First-principles data

We ran r²SCAN on RhLuF7 (P21, no. 4) and found that its Nv at room temperature is 6.9e+20 per cm³, its separation of the two highest valence bands in the VBM spin channel is 0.00 eV and its energy separation between the spin-up and spin-down valence-band maxima is 0.27 eV.
We ran r2SCAN with HSE06 band edges on a substitutional erbium impurity at the calcium site in triclinic CaSi2O5 (site 2i at 0.32 0.96 0.32) (remark: 4f levels left out) and found that its (-/2-) thermodynamic transition level above the valence band edge is 6.65 eV, its (-/2-) thermodynamic transition level below the conduction band edge is 0.29 eV, its (2-/3-) thermodynamic transition level above the valence band edge is 6.74 eV and its (2-/3-) thermodynamic transition level below the conduction band edge is 0.20 eV.
We ran r²SCAN on Y4CSeS2 (P2/m, no. 10) and found that its ρλ figure of merit along the worst transport axis is 33.4 ×10⁻¹⁶ Ω m².
We ran r2SCAN + SOC on electron transport in ZrHf3S8 (R-3m, no. 166) (remark: The undoped crystal's own electrons and holes change the coefficient by 10 μV/K or more up to 10¹⁸ per cm³ at 900 K, and the second set's often at heavier doping and lower temperature too. Those values hang on the gap, and on giving electrons and holes the same relaxation time. r2SCAN usually makes a gap too narrow. HSE06 gives these bands a gap of 1.69 eV) and found that its largest ratio of power factor to scattering time at room temperature is 14 ×10¹⁰ W/(m K² s), its largest ratio of power factor to scattering time at 600 K is 40 ×10¹⁰ W/(m K² s) and its largest ratio of power factor to scattering time at 900 K is 69 ×10¹⁰ W/(m K² s).
When Fm-3m KCl(100) on Fm-3m NaCl(100) is calculated with r2SCAN+rVV10 with HSE06 band edges, the band offset VBM(film) − VBM(substrate) is 0.0677 eV and the band offset CBM(film) − CBM(substrate) is -0.0239 eV.
We ran r2SCAN+rVV10 on the monoclinic MoO2(010)/YSe(100) interface and found that its work of separation per unit area is 2.02 J m-2, its shortest interfacial contact distance is 2.04 Å and its contact potential difference is 3.38 eV.
When GaCa2Sr (P4mm, no. 99) is calculated with LDA, the ΔHf is -0.22 eV atom⁻¹.
When Hf4Si2GeZn (P-6m2) is calculated with PBEsol+SOC, the ΔHf is -0.37 eV atom⁻¹.
When a complex of the boron vacancy and a substitutional magnesium impurity at the boron site in c-boron nitride is calculated with HSE (remark: Mg_B–v_B can rearrange into a lower defect; another spin is within 0.1 eV), the total magnetisation (charge state -1) is 1 Bohr magnetons and the total magnetisation (charge state -2) is 0 Bohr magnetons.
We ran WC on TaNbV2O10 (Amm2) and found that its volume is 15.3 Å^3/atom.
When BaCo2(PO4)2·H2O (C2, no. 5) is calculated with r2SCAN+U, the magnetic moment is 0.00 Bohr magnetons per atom.
When the TiSi2(111) (Fddd)/MnSe(100) interface is calculated with r2SCAN+rVV10, the shortest interfacial contact distance is 2.60 Å and the interfacial dipole shift is 0.27 eV.
When AlCo9La2 (Cmmm, no. 65) is calculated with r²SCAN, the magnetisation μ0M is 0.87 T and the spin polarization ratio at the Fermi level is -46 %.
We ran r²SCAN on SrCmN2 (R-3m, no. 166) and found that its formation energy with SOC is -1.137 eV atom⁻¹ and its DOS(EF) (with SOC) is 0.48 per eV per atom.
We ran GGA-PBEsol on neutral aluminum on the ytterbium site in Al2YbGe2 (P-3m1, no. 164) (30-atom cell) and found that its density of states N(E) averaged over approximately EF ± 0.4 eV is 2.079 states/eV per atom.
We ran HSE on FeVMoO7 (P-1) and found that its theoretical energy gap is 3.70 eV.